r2SCAN+rVV10 with HSE06 band edges gives Cu2CdGeS4(110) [Pmn2_1] grown on Cu2O(111) [Pn-3m] a valence band step from the substrate to the film of 0.0193 eV and a conduction band step from the substrate to the film of -0.235 eV.

r2SCAN+rVV10 with HSE06 band edges predicts that Mg3Sb2(10-11) [P-3m1] grown on BN(0001) [P6_3/mmc] has a valence band step from the substrate to the film of 3.59 eV and a conduction band step from the substrate to the film of -1.41 eV.

r2SCAN+rVV10 with HSE06 band edges gives F-43m SiGe(110) on P213 RuSi(110) a valence band step from the substrate to the film of 0.00 eV and a conduction band step from the substrate to the film of 0.32 eV.

r2SCAN+rVV10 gives AlInP2(112) [P-4m2] [zincblende (110)] grown on MgGeAs2(110) [I-42d] (remark: not checked against measurements) a valence band step from the substrate to the film of -0.27 eV and a conduction band step from the substrate to the film of 0.31 eV.

r2SCAN+rVV10 with HSE06 band edges predicts that Fm-3m KI(110) on F-43m SiC(110) has a valence band step from the substrate to the film of -1.00 eV and a conduction band step from the substrate to the film of 1.49 eV.

r2SCAN+rVV10 with HSE06 band edges gives CdS(110) [F-43m] grown on AlGaAs2(100) [P-4m2] [zincblende (110)] (remark: not checked against measurements) a valence band step from the substrate to the film of -1.33 eV and a conduction band step from the substrate to the film of -0.97 eV.

r2SCAN+rVV10 with HSE06 band edges predicts that P63mc AlN(11-20) on Pm-3m K3AuO(110) has a valence band step from the substrate to the film of -3.20 eV and a conduction band step from the substrate to the film of 1.04 eV.

r2SCAN+rVV10 with HSE06 band edges gives Sc2O3(100) [Ia-3] grown on K2PdCl4(001) [P4/mmm] a valence band step from the substrate to the film of 0.37 eV and a conduction band step from the substrate to the film of 3.01 eV.

r2SCAN+rVV10 with HSE06 band edges gives Li2O(111) [Fm-3m] grown on CaCd2Sb2(0001) [P-3m1] a valence band step from the substrate to the film of -2.21 eV and a conduction band step from the substrate to the film of 3.88 eV.

r2SCAN+rVV10 with HSE06 band edges predicts that CuInS2(101) [I-42d] grown on PbS(110) [Fm-3m] has a valence band step from the substrate to the film of -0.193 eV and a conduction band step from the substrate to the film of 0.552 eV.

r2SCAN+rVV10 with HSE06 band edges gives Si(100) [Fd-3m] grown on SrN2O6(100) [Pa-3] a valence band step from the substrate to the film of 4.78 eV and a conduction band step from the substrate to the film of 0.11 eV.

r2SCAN+rVV10 with HSE06 band edges predicts that MgB7(011) [Imma] grown on GeO2(10-10) [P3_121] has a valence band step from the substrate to the film of 3.58 eV and a conduction band step from the substrate to the film of 0.297 eV.

r2SCAN+rVV10 with HSE06 band edges predicts that Sr2PdO3(101) [Immm] grown on BaZnO2(10-10) [P3_121] has a valence band step from the substrate to the film of 0.700 eV and a conduction band step from the substrate to the film of -1.25 eV.

r2SCAN+rVV10 with HSE06 band edges gives Fm-3m CaO(100) on Fm-3m Mg2Sn(111) a valence band step from the substrate to the film of -3.83 eV and a conduction band step from the substrate to the film of 1.44 eV.

r2SCAN+rVV10 with HSE06 band edges gives C2/m As2Te3(100) on R-3 Y6WO12(10-11) a valence band step from the substrate to the film of 2.31 eV and a conduction band step from the substrate to the film of -1.44 eV.

r2SCAN+rVV10 with HSE06 band edges predicts that PrAlO3(10-14) [R-3c] grown on CuGaS2(110) [I-42d], fit 2 (remark: 4f levels left out) has a valence band step from the substrate to the film of -2.96 eV and a conduction band step from the substrate to the film of 0.301 eV.

r2SCAN+rVV10 with HSE06 band edges gives AlGaN2(010) [Pmc2_1] [wurtzite (10-10)] grown on Si2N2O(110) [Cmc2_1] a valence band step from the substrate to the film of 0.44 eV and a conduction band step from the substrate to the film of -1.82 eV.

r2SCAN+rVV10 with HSE06 band edges gives NaBr(100) [Fm-3m] grown on Te(10-10) [P3_121] a valence band step from the substrate to the film of -2.25 eV and a conduction band step from the substrate to the film of 2.67 eV.

r2SCAN+rVV10 with HSE06 band edges predicts that CuAlO2(01-12) [R-3m] grown on LiAlSi(110) [F-43m] has a valence band step from the substrate to the film of -1.97 eV and a conduction band step from the substrate to the film of 1.07 eV.

r2SCAN+rVV10 with HSE06 band edges predicts that P4/nmm BaZrN2(001) on P63/mmc BaAgP(10-10) has a valence band step from the substrate to the film of -0.30 eV and a conduction band step from the substrate to the film of 0.95 eV.

r2SCAN+rVV10 with HSE06 band edges predicts that CuAlSe2(110) [I-42d] grown on NdScO3(100) [Pnma] (remark: 4f levels left out) has a valence band step from the substrate to the film of 2.46 eV and a conduction band step from the substrate to the film of -1.35 eV.

r2SCAN+rVV10 with HSE06 band edges predicts that InGaO3(11-20) [P6_3/mmc] grown on InN(11-20) [P6_3mc] has a valence band step from the substrate to the film of -1.38 eV and a conduction band step from the substrate to the film of 1.23 eV.

r2SCAN+rVV10 with HSE06 band edges gives MgCl2(0001) [P-3m1] grown on AuI(001) [P4_2/ncm] a valence band step from the substrate to the film of -3.78 eV and a conduction band step from the substrate to the film of 1.12 eV.

r2SCAN+rVV10 with HSE06 band edges predicts that Fm-3m Na2O(111) on P21/m Bi2In4S9(101) has a valence band step from the substrate to the film of 0.858 eV and a conduction band step from the substrate to the film of 2.15 eV.

r2SCAN+rVV10 with HSE06 band edges gives SrMnO3(100) [Pm-3m] grown on BaSrTi2O6(110) [I4mm] [perovskite (100)] a valence band step from the substrate to the film of 0.07 eV and a conduction band step from the substrate to the film of -1.28 eV.

r2SCAN+rVV10 with HSE06 band edges predicts that AlF3(01-12) [R-3c] grown on SiO2(100) [I-42d], fit 2 has a valence band step from the substrate to the film of -1.91 eV and a conduction band step from the substrate to the film of 1.01 eV.

r2SCAN+rVV10 predicts that AgGaSe2(101) [I-42d] grown on MgGeAs2(101) [I-42d], fit 2 (remark: this method missed its lab check) has a valence band step from the substrate to the film of -0.10 eV and a conduction band step from the substrate to the film of -0.50 eV.

In the lab, the interface of Si with Ge shows a valence band offset of 0.83 eV (in size, film, Ge pseudomorphically strained on Si, X-ray photoelectron spectroscopy) and a conduction band offset of 0.15 eV (in size, electron affinity difference from n-n heterojunction barriers, current density). r2SCAN+rVV10 with dielectric-dependent hybrid r2SCAN band edges predicts that Fd-3m Si(111) on Fd-3m Ge(111) (remark: not checked against measurements) has a valence band step from the substrate to the film of -0.89 eV and a conduction band step from the substrate to the film of -0.39 eV.

r2SCAN+rVV10 with HSE06 band edges gives Fd-3m Ca2Ta2O7(110) on R3m GeTe(11-20), fit 2 a valence band step from the substrate to the film of -2.40 eV and a conduction band step from the substrate to the film of 0.610 eV.

r2SCAN+rVV10 with HSE06 band edges predicts that P-3m1 La2O2Se(0001) on Cmcm Ta3N5(001), fit 2 has a valence band step from the substrate to the film of -0.125 eV and a conduction band step from the substrate to the film of 0.901 eV.

r2SCAN+rVV10 with HSE06 band edges predicts that Pmn21 Cu2CdSiS4(010) on P-1 Te3SeO8(001) has a valence band step from the substrate to the film of 1.70 eV and a conduction band step from the substrate to the film of 0.140 eV.

r2SCAN+rVV10 with HSE06 band edges predicts that TmN(100) [Fm-3m] grown on AlN(10-10) [P6_3mc] (remark: 4f levels left out) has a valence band step from the substrate to the film of 1.35 eV and a conduction band step from the substrate to the film of -3.36 eV.